Simulation summary

monoclinic Fe2Co5 (space group No. 12)
functional: PBE
net magnetic moment: 13.00 μB/formula unit

MoPd3 (space group Pm-3m)
functional: PBEsol
net moment per formula unit: 0.00 μB

tetragonal NbCr3Rh2C (space group No. 122)
functional: PBE
total spin moment per formula unit: 0.00 μB

tetragonal uranium disilicide (USi2) (space group No. 141)
functional: rev-vdW-DF2
remark: in its own antiferromagnetic order
magnetic moment: 0.00 μB per formula unit

BaSrLa2CoTe2O12 (space group R3)
functional: r²SCAN50
remark: another spin order may be lower
total spin moment: 3.00 μB/formula unit

orthorhombic Y2Fe2GaGe3 (space group No. 38)
functional: r²SCAN
magnetic moment: 5.27 μB per formula unit

rhombohedral cobalt aluminide (CoAl) (space group No. 166)
functional: WC
remark: another spin order may be lower
magnetic moment: 0.59 μB per formula unit

MgCu4Sn-type MgGdNi4
functional: WC
net moment: 6.89 μB per formula unit

NpSn3 (space group Pm-3m)
functional: r²SCAN
net magnetic moment: 0.00 μB/formula unit

triclinic Ag7Cd4MnSi4S16 (space group No. 1)
functional: r²SCANh
total magnetic moment: 4.50 μB/formula unit

CaCu5-type LaCo5
functional: PBE
total spin moment per formula unit: 6.86 μB

cubic TaFeCoSi (space group No. 216)
functional: LDA
total magnetic moment: 1.99 μB/formula unit

orthorhombic YNi5Zn7 (space group No. 44)
functional: r²SCAN
net magnetic moment per formula unit: 0.00 μB

SrPt3Be2 (space group P6/mmm)
functional: r²SCAN
net magnetic moment per formula unit: 0.00 μB

tetragonal Fe8Ag (space group No. 139)
functional: PBEsol
remark: another spin order may be lower
net moment: 19.49 μB/formula unit

D03 Fe3Ge
functional: r²SCAN+SOC
total spin moment: 7.16 μB per formula unit